Computed values

Task: estimate the PBE+D3(BJ) result for an ultrathin sheet of monoclinic Bi₄Sb₂Te₉ (Cm, No. 8) (1 ML).
Answer: cleaving energy 0.44 J m-2

Q: What does r2SCAN+rVV10 give for trigonal ordered CoMnTe₀.₅Se₁.₅ (P3̄m1, No. 164)?
A: The average volume per atom is 18.4 Å³ per atom.

Task: estimate the PBE result for HfZr2SnO8 (Pmm2) (remark: doubtful).
Answer: direction-averaged hole mass mh (harmonic mean) 1.373 m0

Task: estimate the HSE (33% exact exchange) defect energies in mass action result for GaAs with 50% GaP, doped with 10^18.3 cm⁻³ Be, grown at 800 °C with anion share 0.6 and 10^−1 bar of hydrogen, annealed at 550 °C.
Answer: log₁₀(p/cm⁻³) 18.22 and decimal logarithm of the compensation charge density in cm⁻³ 13.84

Q: What does r2SCAN give for cubic TlSr (Pm3̄m, No. 221)?
A: The lowest plasma energy Ep over electric-field directions is 5.77 eV, the planar-surface αs is 29 %, the −Re(ε)/Im(ε) at a wavelength of 633 nm is 1.58, the reflectivity R(λ = 633 nm) is 73 % and the visible light transmittance of a 10 nm thick film is 49 %.

Task: estimate the HSE06 result for tetragonal HgLi₂GeTe₄ (I4̄, No. 82).
Answer: formation energy per atom -0.55 eV per atom

Q: What does HSE06 give for SrHgS2 (R-3m)?
A: The computed minimum direct band gap is 2.25 eV, the crystallographic density Dx is 6.10 g/cm3 and the energy above the lowest-energy combination of other phases is 189 meV per atom.

Q: What does r2SCAN, harmonic give for orthorhombic Rh₂Sb (Pnma, No. 62) (element: Sb)?
A: The single-axis r.m.s. atomic displacement √⟨u²⟩ of Sb at T = 298 K (r2SCAN meta-GGA) is 0.074 Å.

Q: What does VASP (PBEsol with hybrid band edges) give for 4H-SiC, doped with 10^20 cm⁻³ Al, grown at 2100 °C with anion share 1 and 10^−1 bar of hydrogen (remark: hydrogen from H2 or its compound with the anion, whichever gives it the lower chemical potential)?
A: The log₁₀(p/cm⁻³) is 17.60, the acceptor level EA is 0.354 eV, the base-10 logarithm of the equilibrium solubility in cm⁻³ is 20.24 and the supersaturation of the dopant is -0.183 eV.

Task: estimate the r2SCAN+D4 result for Ga2HfSe4 (P-3m1).
Answer: crystallographic density Dx 5.99 g/cm3 and energy above the lowest-energy combination of other phases 3 meV per atom

Task: estimate the HSE06 result for trigonal Mg₂SrN₂ (P3̄m1, No. 164).
Answer: computed minimum direct band gap 2.91 eV

Q: What does rev-vdW-DF2 give for rhombohedral Cu₂GeTe₂ (R3̄m, No. 166)?
A: The total magnetic moment per atom is 0.00 Bohr magnetons per atom.